## MgFeCrO4 (Imma), 300 K
r²SCAN+U results
frequency below which heat is carried (50%): 83 cm-1
frequency below which heat is carried (90%): 182 cm-1

## Au4In3Ga4 (Immm)
r2SCAN meta-GGA results
resistivity times mean free path along worst axis: 16.2 ×10⁻¹⁶ Ω m²

## BeCN2 (P2_1/c)
derived from r²SCAN and from AFQMC on cohesion (with the RPA's size correction) results
cohesive energy by AFQMC per volume: 0.764 eV/Å³

## Na4SeS (P4/mmm), (101) facet
DD-RSH-CAM, as a correction to r²SCAN+rVV10 results
surface ionisation energy by DD-RSH-CAM: 5.22 eV
surface electron affinity by DD-RSH-CAM: 0.48 eV

## Sc4Zr2Ga3N3 (C2/c)
r2SCAN meta-GGA results
field gradient Vzz (Zr): 2.07 ×10²¹ V/m²
field gradient's asymmetry (Zr): 0.34
quadrupole coupling size (Zr): 8.80 MHz
highest NQR line (Zr): 2.58 MHz

## ZrAuZn2 (Fm-3m)
GGA-PBEsol results
formation energy: -0.34 eV/atom

## Ti2Nb3Mo4 (P-3m1)
r2SCAN meta-GGA results
shear modulus: 44 GPa
Young's modulus: 124 GPa

## spinel Y2MgSe4, substitutional bromine on the selenium site (BrSe), at the chemical potential limit most favorable to the defect
r²SCAN+rVV10 with HSE06 band edges results
formation energy with Fermi level in mid gap: -0.53 eV

## beta-zirconium nitride bromide
r²SCAN+rVV10 results
bulk modulus: 54 GPa

## LaMnSi (P4/nmm), (001) facet, La-terminated, with Si beneath
r2SCAN meta-GGA results
moment within spheres of topmost atoms (Mn): 3.56 μB

## CaPdGaGe2 (I4mm)
r2SCAN meta-GGA results
elastic constant (C11): 118 GPa
elastic constant (C12): 50.8 GPa
elastic constant (C13): 68.0 GPa
elastic constant (C33): 122 GPa
elastic constant (C44): 21.4 GPa
elastic constant (C66): 24.5 GPa

## ZrPd3 (I4/mmm)
r2SCAN meta-GGA results
magnetic moment: 0.00 μB/atom

## rhombohedral Bi2Te3 (R-3m), -2.4% uniaxial strain along [1-100]
GFN1-xTB (tight binding) results
lowest optical phonon at the zone centre (negative if imaginary): 44.75 cm⁻¹

## Sn5S2Te3 (Cm)
GGA-PBEsol results
formation energy: -0.35 eV/atom

## amorphous Sc2O3, Y on Sc's site, mean over sites
HSE06 hybrid DFT results
remark: this method failed its lab check; a learned potential made the glass; the carrier often lies away from the defect
transition level above valence band (+1/0): 0.90 eV
transition level below conduction band (+1/0): 4.59 eV
transition level above valence band (0/-1): 4.94 eV
transition level below conduction band (0/-1): 0.55 eV

## Hf4ZrMo (C2/m)
r2SCAN meta-GGA results
absorption of a small sphere in water (400 to 700 nm): 14 μm²/μm³
absorption of a small sphere in water (700 to 1350 nm): 5.9 μm²/μm³